* SnMg2O4 in C2/m: r2SCAN smallest first-neighbour distance of oxygen 1.960 Å, longest O–X distance (X = first-shell neighbor) 2.126 Å